Within r2SCAN+rVV10, C12H12AgK5N2O22S4 (space group No. 2) is found to have a B/G ratio of 2.24, a speed of sound (longitudinal) of 4.43 km/s, a S-wave velocity VS of 2.35 km/s, a Debye sound velocity vD of 2.62 km/s, a Debye temperature of 346 K and a lower limit of lattice thermal conductivity of 1.0 W/m·K. Within r2SCAN+rVV10, HoAgTe2 (space group No. 113) is found to have an rms vibrational amplitude of silver in the c direction at 298 K of 0.159 Å, an Ag RMS displacement ⊥ c at 298 K of 0.157 Å, an rms vibrational amplitude of holmium in the c direction at 298 K of 0.105 Å, a Ho RMS displacement ⊥ c at 298 K of 0.106 Å, an rms vibrational amplitude of tellurium in the c direction at 298 K of 0.107 Å and a Te RMS displacement ⊥ c at 298 K of 0.109 Å. The (105) facet of Ag3BeTe4 (space group No. 121) was studied in r2SCAN, where its surface energy equals 0.21 J m-2. Sc4In5Al2 (space group No. 10) was studied in r2SCAN, where its elastic constant C11 equals 138 GPa, its elastic constant C12 equals 44.4 GPa, its elastic constant C13 equals 44.4 GPa, its elastic constant C22 equals 112 GPa, its elastic constant C23 equals 53.8 GPa and its elastic constant C33 equals 136 GPa. Mg2Sn2SbPAs2 (space group No. 1) was studied in r2SCANh, where its calculated smallest direct gap equals 1.342 eV. Within r2SCAN, CuGaOS (space group No. 14) is found to have a Vzz at the S nucleus of 10.2 ×10²¹ V/m², an asymmetry parameter of the electric field gradient at S of 0.27, an absolute value of eQV_zz/h at the sulfur nucleus of 17.2 MHz and a S NQR frequency ν_NQR (highest line) of 8.70 MHz. MgZn2MoN4 (space group No. 121) was studied in HSE06, where its calculated band gap Eg equals 2.91 eV. IrBrCl2 (space group No. 12) was studied in r2SCAN+rVV10, where its valence band DOS mass equals 1.6 m₀, its effective valence band density of states (300 K) equals 5.1e+19 cm^-3 and its energy offset between the first and second valence bands equals 0.26 eV. VFeRu2 (space group No. 225) was studied in r2SCAN, where its mean V Bader volume equals 9.2 Å3, its mean Fe Bader volume equals 10.3 Å3 and its mean Ru Bader volume equals 16.8 Å3. RbErZnSe3 (space group No. 63) was studied in HSE06 (remark: 4f levels left out), where its calculated band gap Eg equals 3.10 eV. Within r2SCAN, YMn2AlZr2N6 (space group No. 8) is found to have an E_form of -1.37 eV per atom. HfZn2Si (space group No. 123) was studied in r2SCAN, where its density of states at the Fermi energy equals 0.28 per eV per atom. PrYb3S6 (space group No. 11) was studied in r2SCAN+rVV10, where its E_form equals -2.16 eV per atom. CoAl2Cr3S8 (space group No. 160) was studied in r2SCAN (remark: without LO-TO splitting), where its top zone-centre optical mode equals 415 cm^-1. Within a hydrogen-like model (on r2SCAN's band mass), the point defect Be_i in c-Zr3N4 (space group No. 220) (remark: a hydrogen-like estimate) is found to have a donor level below the CBM of 0.00 eV and a deepest defect transition level, from the nearer of the VBM and CBM of 0.01 eV. Within r2SCAN + SOC, n-type carriers in Sr2AlO3F (space group No. 129) is found to have a largest ratio of power factor to scattering time at 300 K with a thermopower of at least 100 μV/K in magnitude of 3.1 ×10¹⁰ W/(m K² s) and a largest ratio of power factor to scattering time at 600 K with a thermopower of at least 100 μV/K in magnitude of 11 ×10¹⁰ W/(m K² s).